First-principles data

monoclinic NbTaC2 in C2/m, No. 12 was studied in MACE-MPA-0 (machine-learned potential), where its unit cell volume equals 271.7 Å³, its number of formula units Z equals 6 and its volume per atom equals 11.32 Å³. MnP-type PdSi in Pnma, No. 62 was studied in DFT-PBE, where its unit cell volume (Z = 4) equals 120.4 Å³ and its volume per atom equals 15.05 Å³. MAX-phase AlTi2N was studied in CHGNet 0.3.0 (machine-learned potential), where its unit cell volume (Z = 2) equals 105.9 Å³. Within PET-OMAD-S (machine-learned potential), cubic Laves phase Pd2Sr is found to have a unit cell volume (Z = 8) of 470.2 Å³ and a volume per atom of 19.59 Å³. Within r2SCAN+rVV10, LiCaYMgS4 in P2/m is found to have a unit cell volume of 160.9 Å³ and a number of atoms in the cell of 8. Within PET-OMat-S+D3(BJ) (machine-learned potential), hexagonal Ge3Hf3N8 in P-6, No. 174 is found to have a unit cell volume of 205.2 Å³ and a number of formula units Z of 1. Within r2SCAN+rVV10, trigonal Al4CuAg in P3m1, No. 156 is found to have a unit cell volume of 91.54 Å³ and a number of atoms in the cell of 6. Within rSCAN, Hf2ZrRh in P4/mmm is found to have a unit cell volume of 78.47 Å³ and a number of atoms in the cell of 4. tetragonal CuSrSF in P4/nmm, No. 129 was studied in DFT (LDA), where its unit cell volume equals 124.6 Å³ and its number of formula units Z equals 2. Within DFT (r2SCAN), tetragonal GaCrIr2 in P4/mmm, No. 123 is found to have a unit cell volume (4 atoms) of 54.84 Å³. Within DFT (r2SCAN), tetragonal Zn2NaRb2F7 in I4/mmm, No. 139 is found to have a unit cell volume of 356.2 Å³ and a number of formula units Z of 2. Within DFT (r2SCAN), monoclinic AgNb5 in P2/m, No. 10 is found to have a unit cell volume (6 atoms) of 106.8 Å³. hexagonal AlMn6Ge in P-6m2, No. 187 was studied in hybrid DFT (HSE06) (remark: not the ground state), where its unit cell volume equals 133.0 Å³ and its number of formula units Z equals 1. monoclinic Nb3InO9 in P21, No. 4 was studied in DFT (r2SCAN), where its unit cell volume equals 679.1 Å³, its number of formula units Z equals 4 and its volume per atom equals 13.06 Å³. In4P3As in P3m1 was studied in DFT-PBEsol, where its unit cell volume equals 208.4 Å³, its number of formula units Z equals 1 and its volume per atom equals 26.05 Å³. Cd2Re2O7 in Fd-3m was studied in DFT-PBEsol, where its unit cell volume (88 atoms) equals 1082 Å³. Within DFT-PBEsol, monoclinic PbGe2Cl6 in C2/m, No. 12 is found to have a unit cell volume (18 atoms) of 637.2 Å³. Within DFT (LDA), zinc-blende MgO is found to have a unit cell volume (Z = 4) of 93.75 Å³ and a volume per atom of 11.72 Å³. Within MS0, trigonal Zn3Mg3S4Te2 in P3m1, No. 156 is found to have a unit cell volume (Z = 1) of 292.1 Å³. Within DFT-PBE, hexagonal HfAsH in P63/mmc, No. 194 is found to have a unit cell volume (Z = 2) of 82.68 Å³ and a volume per atom of 13.78 Å³. Within r2SCAN+U, rhombohedral CrCaF6 in R-3, No. 148 is found to have a unit cell volume (hexagonal axes, Z = 3) of 343.0 Å³ and a volume per atom of 14.29 Å³. Within DFT (r2SCAN), monoclinic Re2Gd2Si2B in C2/m, No. 12 is found to have a unit cell volume of 248.1 Å³, a number of atoms in the cell of 14 and a volume per atom of 17.72 Å³. Pt3Ni3Pb2 in P-4m2 was studied in RPBE, where its unit cell volume (8 atoms) equals 130.4 Å³. Within DFT (r2SCAN), tetragonal Al4NAs2Bi in I-4, No. 82 is found to have a unit cell volume (Z = 2) of 330.2 Å³ and a volume per atom of 20.64 Å³.